formula	space group	functional	result
NbTaSe3	P2_1/m	GGA-PBE	unit cell volume (Z = 2) 205.8 Å³; volume per atom 20.58 Å³
InGaAlSb3	P3m1	PET-OMat-S (machine-learned potential)	volume of the conventional unit cell (Z = 1) 193.5 Å³